U$_{4}$Tc$_{7}$Si$_{6}$ [Im$\bar{3}$m] by r²SCAN → enthalpy of formation -0.60 eV atom⁻¹
Nb2Mn4Ga3C3 [C2/c] by r²SCAN → enthalpy of formation -0.30 eV atom⁻¹
Cu2MgSnTe4 [I-42m] by r²SCANh → enthalpy of formation -0.43 eV atom⁻¹
Ba6Au2As [Pnnm] by r²SCAN → enthalpy of formation -0.70 eV atom⁻¹